DFT results

formula & symmetry & functional & remark & result \\
\hline
Cd4HgO5 & C2/m & r2SCAN & - & unit cell volume 269.0 Å³; number of atoms in the cell 20; volume per atom 13.45 Å³ \\
Hf3InC & Pm-3m & r2SCAN & - & cell volume 91.10 Å³; number of atoms in the cell 5; volume per atom 18.22 Å³ \\
Nb2Ru & I4/mmm & PET-OMAD-S (machine-learned potential) & - & cell volume V (6 atoms) 97.26 Å³ \\
Pb2Cd3SnSe6 & P3m1 & PET-OMAD-S (machine-learned potential) & - & volume of the unit cell (Z = 1) 298.6 Å³ \\
SrO4Br2 & Ccce & r2SCAN+D3(BJ) & - & cell volume V 473.9 Å³; number of formula units Z 4; volume per atom 16.92 Å³ \\
lead metastannate (PbSnO3) & P4/mbm & MACE-MPA-0 (machine-learned potential) & - & conventional cell volume (Z = 2) 139.5 Å³ \\
YCuIn5 & P4/mmm & optB88-vdW & - & conventional cell volume (7 atoms) 166.3 Å³ \\
Mn5Co6Ga & Cmmm & HSEsol & doubtful: the cell isn't fully relaxed & unit cell volume (Z = 2) 302.3 Å³ \\
InAl4P4As & R3m & r2SCAN & - & unit cell volume (hexagonal axes) 659.6 Å³; number of atoms in the cell 30; volume per atom 21.99 Å³ \\
MnFePtNi & Cmmm & PET-OMat-S (machine-learned potential) & - & unit cell volume (Z = 4) 193.9 Å³ \\
Lu(SeO3)F & P2_1/m & r2SCAN & - & conventional cell volume (Z = 2) 191.5 Å³ \\
HfSnO4 & Cmmm & PET-OMat-S (machine-learned potential) & - & volume of the conventional unit cell 152.2 Å³; number of atoms in the cell 12 \\
Zn3SeTe2 & P3m1 & Stillinger-Weber (force field) & - & volume of the conventional unit cell (6 atoms) 158.8 Å³ \\
LiGa3SnP4 & R3m & r2SCAN+rVV10 & - & cell volume (hexagonal axes, 27 atoms) 577.8 Å³; volume per atom 21.40 Å³ \\
ZrVMo2N4 & P2/m & HSE06 & - & cell volume V 79.69 Å³; number of formula units Z 1; volume per atom 9.961 Å³ \\
Pb2NbO4 & I4/mmm & r2SCAN & doubtful: two programs disagree under PBEsol & conventional cell volume 211.7 Å³; number of formula units Z 2 \\